In4AlGaSb6 (Pm) by r2SCAN → unit cell volume (12 atoms) 397.4 Å³
Co2CuPtRu2Si6 (Pm) by MACE-MPA-0 (machine-learned potential) (remark: doubtful: it relaxed to a cell whose proportions differ from the given one's by over 8%) → cell volume 171.1 Å³, number of atoms in the cell 12
Nb3Fe8Zn (P3m1) by HISS (remark: not the ground state; doubtful) → unit cell volume (12 atoms) 171.9 Å³
Ni3Zn (Pm-3m) by r2SCAN+rVV10 → cell volume V 43.60 Å³, number of atoms in the cell 4